Computed values

hexagonal Ti<sub>2</sub>Cu<sub>3</sub>Al (P6<sub>3</sub>/mmc, #194) by HSE06 hybrid DFT -> net magnetic moment 3.29 μB per formula unit
K2MnCl5 (I4mm) by r²SCAN+U -> net moment per formula unit 4.0 μB